First-principles data

r²SCAN shifted to the HSE06 gap predicts that Rb2LiYF6 (Fm-3m) has a lowest photon energy with direct absorption coefficient α_dir ≥ 10 μm⁻¹ of 10.29 eV, a direct optical absorption coefficient α at λ = 589 nm of 0.00 per μm and a maximum theoretical PV efficiency for a 0.5-micrometer-thick absorber (direct absorption only) of 0.0 %.
r²SCAN shifted to the HSE06 gap predicts that Ra2YBiO6 (Fm-3m) has a lowest photon energy with direct absorption coefficient α_dir ≥ 10 μm⁻¹ of 4.33 eV, a direct optical absorption coefficient α at λ = 589 nm of 0.00 per μm and a maximum theoretical PV efficiency for a 0.5-micrometer-thick absorber (direct absorption only) of 0.1 %.
r²SCAN+rVV10 shifted to the HSE06 gap gives LiSeBr4 (P-1) a lowest photon energy with direct absorption coefficient α_dir ≥ 10 μm⁻¹ of 1.12 eV and a maximum theoretical PV efficiency for a 0.5-micrometer-thick absorber (direct absorption only) of 23.0 %.
r²SCAN+rVV10 shifted to the HSE06 gap predicts that PdP4F12 (I-43m) has a lowest photon energy with direct absorption coefficient α_dir ≥ 10 μm⁻¹ of 6.00 eV, a direct optical absorption coefficient α at λ = 589 nm of 0.00 per μm and a maximum theoretical PV efficiency for a 0.5-micrometer-thick absorber (direct absorption only) of 0.0 %.
r²SCAN shifted to the HSE06 gap predicts that Na6HgF8 (Fm-3m) has a lowest photon energy with direct absorption coefficient α_dir ≥ 10 μm⁻¹ of 6.87 eV, a direct optical absorption coefficient α at λ = 589 nm of 0.00 per μm and a maximum theoretical PV efficiency for a 0.5-micrometer-thick absorber (direct absorption only) of 0.0 %.
r²SCAN+rVV10 shifted to the HSE06 gap gives K6BaCl8 (Fm-3m) a lowest photon energy with direct absorption coefficient α_dir ≥ 10 μm⁻¹ of 7.29 eV, a direct optical absorption coefficient α at λ = 589 nm of 0.00 per μm and a maximum theoretical PV efficiency for a 0.5-micrometer-thick absorber (direct absorption only) of 0.0 %.
r²SCAN shifted to the HSE06 gap gives Mg3MnS4 (P-43m) a lowest photon energy with direct absorption coefficient α_dir ≥ 10 μm⁻¹ of 4.54 eV, a direct optical absorption coefficient α at λ = 589 nm of 0.00 per μm and a maximum theoretical PV efficiency for a 0.5-micrometer-thick absorber (direct absorption only) of 0.0 %.
r²SCAN+U shifted to the HSE06 gap gives spinel CoCr2O4 (Fd-3m) a lowest photon energy with direct absorption coefficient α_dir ≥ 10 μm⁻¹ of 4.04 eV, a direct optical absorption coefficient α at λ = 589 nm of 0.00 per μm and a maximum theoretical PV efficiency for a 0.5-micrometer-thick absorber (direct absorption only) of 0.1 %.